Simulation summary

formula & symmetry & case & theory & remark & result \\
\hline
In$_{2}$Ga$_{2}$P$_{3}$Sb & Cm & ε$_{biax}$ = +1.5% in the (010) plane & DFT-PBEsol & - & longest In–neighbour distance in the first coordination sphere 2.736 angstrom; out-of-plane strain ε$_{⊥}$ for the (010) orientation -0.969 % \\
Fe$_{6}$In$_{2}$SnPb$_{3}$ & Imm2 & - & DFT-r2SCAN & not the ground state & longest In–neighbour distance in the first coordination sphere 2.702 angstrom \\